First-principles data

- PbTi2O6 (lead titanium oxide) (C2/m, no. 12), (10-1) slab: r²SCAN+U surface energy 0.9 J/m^2
- GaxB1−xP (x = 0.967) (P6_3mc, no. 186), configurationally random alloy: HSE06 calculated electronic band gap E_g with SOC included 2.14 eV
- AgYS2O8 (C2/m, no. 12): HSE06+BSE binding energy of the first direct exciton 2.461 eV, reflectance R at λ = 589 nm 6.603 %, refractive index at 589 nm 1.692
- La(CN2)F (Cmcm), holes: HSE06 + spin-orbit coupling thermoelectric power (TEP) at 600 K with doping of 1e+18 per cubic centimetre 582 uV/K, thermoelectric power (TEP) at 600 K with doping of 1e+19 per cubic centimetre 385 uV/K, thermoelectric power (TEP) at 600 K with doping of 1e+20 per cubic centimetre 197 uV/K, thermoelectric power (TEP) at 600 K with doping of 1e+21 per cubic centimetre 64 uV/K
- SbOF3 (P-1, no. 2), fluorine on the oxygen site (F_{O}), 2i site, fractional coordinates 0.03, 0.77, 0.68, in equilibrium with the competing phases the host would decompose into: r²SCAN+rVV10 with HSE06 band edges ΔH_f (E_F = E_VBM + E_g/2) 0.30 eV
- dicopper oxide (P2_1/m, no. 11): r²SCAN Cu–O nearest-neighbor distance 1.86 Å
- Mg3ZnO4 (magnesium zinc oxide) (Pm-3m, no. 221), fluorine incorporated on the oxygen sublattice (F_{O}), 3d site at (0.5, 0, 0): r²SCAN with HSE06 band edges transition level ε(+1/0) measured from the VBM 4.17 eV, transition level ε(+1/0) measured down from the CBM 0.03 eV
- YbPt4Hg (F-43m): r²SCAN CIELAB lightness L* 79, CIELAB a* -4, b* 0.00, CIELAB chroma C* 4
- LaAg2Al intermetallic (Pnma, no. 62): r²SCAN interband ε_2 at 3 eV 9.2, interband ε_2 at 5 eV 6.6
- yttrium oxytungstate (P2_12_12_1, no. 19), at 600 kelvin: r²SCAN ω at 50% κ_ph accumulation (100 nm grains) 55 1/cm, ω at 90% κ_ph accumulation (100 nm grains) 157 1/cm
- quadruple perovskite CeCu3Mn4O12: r²SCAN+U quadrupole asymmetry parameter for manganese 0.00, absolute value of the nuclear quadrupole coupling constant of manganese 7.89 MHz, maximum manganese nuclear quadrupole resonance (NQR) frequency 2.37 MHz, main component V_zz of the EFG tensor at O -6.60 ×10²¹ V/m², quadrupole asymmetry parameter for oxygen 0.89, absolute value of the nuclear quadrupole coupling constant of oxygen 4.08 MHz
- CeI3Br (Cmcm, no. 63): r²SCAN+rVV10 Ce–Br nearest-neighbor distance 2.66 Å, Ce–I nearest-neighbor distance 2.92 Å